Calculated properties

| crystal | space group | functional | remark | mixing enthalpy with respect to C2 CsRbAl<sub>2</sub>S<sub>4</sub> and C2 CsRbGa<sub>2</sub>S<sub>4</sub> [meV atom⁻¹] |
|---|---|---|---|---|
| ordered Cs<sub>0.5</sub>Rb<sub>0.5</sub>Al<sub>0.5</sub>Ga<sub>0.5</sub>S<sub>2</sub> | C2, No. 5 | rev-vdW-DF2 | doubtful: it includes the strain energy of another functional's geometry | 1.351 |